Simulation summary

At the r²SCAN+U level, Mn3O4 (I41/amd) shows a largest sphere-integrated spin magnetic moment of 4.03 μB, an average spin splitting within 1 eV below the valence band maximum of 0.038 eV and a mean spin splitting ⟨ΔEs⟩ of the empty bands (lowest 1 eV) of 0.011 eV. Measurements on it find an ordered moment of 4.34 μB (hausmannite, for Mn, 4.7 K, tetrahedral A site). At the DFT (PBEsol) level, Ti2V2Au (I4/mmm) (remark: without LO-TO splitting) shows a maximum zone-center phonon frequency (no LO-TO splitting) of 297 cm-1.